1. Sn3PtS4Se2Te2 in P1, #1: PET-OMat-S+D3(BJ) (machine-learned potential) conventional cell volume 286.8 Å³, number of atoms in the cell 12
2. Cu2ZnPdO4 in Cmmm, #65: r2SCAN+U conventional cell volume 183.0 Å³, number of formula units Z 2
3. Ba2ZnCd3Ge4 in C222, #21: DFT (PBEsol) conventional cell volume 469.0 Å³, number of formula units Z 2
4. Ca2InN in Cmcm: DFT (r2SCAN) conventional cell volume 351.7 Å³, number of formula units Z 4, volume per atom 21.98 Å³